Computed values

LDA gives antimony selenoiodide (Pnma, orthorhombic) (+2.25% biaxial strain parallel to (001)) a strain energy of 3.976 meV per atom and a ⟨σ∥⟩ (tension positive) of 0.959 GPa. r2SCAN gives Mo₃Ir₂NiSi₃ (P3m1, trigonal) a stiffness matrix element C33 of 317.3 GPa, a stiffness matrix element C44 of 52.71 GPa, a Poisson's ratio (Hill) of 0.409, a longitudinal acoustic velocity (polycrystalline average) of 5.189 km/s, a transverse sound velocity vt of the polycrystalline aggregate of 2.035 km/s and a ΘD (elastic) of 273.2 K. MACE-MPA-0 (machine-learned potential) gives ZrWTi₂ (Fm-3m, cubic) (remark: without LO-TO splitting) a top zone-centre optical mode of 193 cm⁻¹. r2SCAN gives ScHf₂N (Cmmm, orthorhombic) a formation enthalpy of -0.97 eV per atom. r²SCAN+U shifted to the HSE06 gap predicts that Ni₃Mn₃Te₂O₁₆ (Cm, monoclinic) has a refractive index in the long-wavelength limit of 2.39, an electronic contribution to the dielectric constant of 5.72, a n(589 nm) of 2.74, a birefringence in the long-wavelength limit of 0.276, a birefringence Δn at 589 nm of 0.409 and a lowest photon energy with direct absorption coefficient α_dir ≥ 1 μm⁻¹ of 2.11 eV. TM gives gamma-molybdenum monocarbide (P-6m2, hexagonal) (under +3.6% shear between [0001] and [11-20]) a density of states within about 0.2 eV of the Fermi energy of 0.211 states/eV per atom, a mean carrier speed at the Fermi energy of 5.565 10⁵ m/s, a strain energy of 11.38 meV per atom and a τ_shear of 9.810 GPa. r²SCAN+rVV10 gives CsTlAs (C2/m, monoclinic) a principal component of the electric field gradient at the arsenic site of 17.0 ×10²¹ V/m², a η of the EFG at As of 0.58, a magnitude of e²qQ/h at the As site of 128 MHz and a frequency of the uppermost As NQR line of 67.6 MHz. r2SCAN predicts that CaTi₄S₈ (R-3m, rhombohedral) has a volume of 21.2 Å^3/atom. r2SCAN predicts that Pt3Zn2Al (P-3m1) has a Bader partial charge averaged over Pt sites of -1.18 e, a Bader partial charge averaged over Zn sites of 0.68 e and a Bader partial charge averaged over Al sites of 2.18 e. EAM (force field) predicts that Ti₂TaMo₂ (R-3m, rhombohedral) has a lowest optical phonon frequency at Γ (imaginary shown as negative) of 128.8 cm⁻¹. r2SCAN predicts that Pt₇Cu (Fm-3m, cubic) has an average Bader volume of Pt of 15.5 Å3 and an average Bader volume of Cu of 10.1 Å3. SevenNet-0 (machine-learned potential) predicts that Nb substituting for Ta in Ta2RhAl3 (P63/mmc) (1 in 12) has a substitutional energy of -0.11 eV.